Simulation summary

r²SCAN+rVV10 gives Zn2AgKCl6 (C2/c, monoclinic) a dNN(Zn–Cl) of 2.23 Å, a dNN(Ag–Cl) of 2.52 Å and a dNN(K–Cl) of 3.03 Å.
r²SCAN+U predicts that IrCuSr2O6 (I4/m, tetragonal) has a dNN(Ir–O) of 1.93 Å, a dNN(Cu–O) of 1.96 Å and a dNN(Sr–O) of 2.60 Å.
DFT (r2SCAN) gives Sc2PtMgO6 (R-3, rhombohedral) a dNN(Pt–O) of 2.02 Å, a dNN(Sc–O) of 2.05 Å and a dNN(Mg–O) of 2.08 Å.
DFT (r2SCAN) predicts that Ta2CrRu (P4/mmm) has a dNN(Ta–Cr) of 2.66 Å and a dNN(Ta–Ru) of 2.74 Å.
DFT (r2SCAN) predicts that Co5HfB2 (Immm, orthorhombic) has a dNN(Co–B) of 2.09 Å and a dNN(Hf–B) of 2.60 Å.
DFT (r2SCAN) predicts that TaHfB3 (Cmcm, orthorhombic) has a shortest B–B bond length of 1.82 Å, a dNN(Ta–B) of 2.41 Å and a dNN(Hf–B) of 2.48 Å.
r²SCAN+rVV10 predicts that C15H20O4S (P-1, triclinic) has a dNN(H–O) of 0.97 Å, a dNN(C–H) of 1.08 Å, a shortest C–C bond length of 1.39 Å, a dNN(C–O) of 1.42 Å and a dNN(O–S) of 1.45 Å.
DFT (r2SCAN) predicts that Ba3Au2Si4 (C2/m) has a shortest Si–Si bond length of 2.37 Å, a dNN(Au–Si) of 2.49 Å, a dNN(Ba–Si) of 3.49 Å and a dNN(Ba–Au) of 3.52 Å.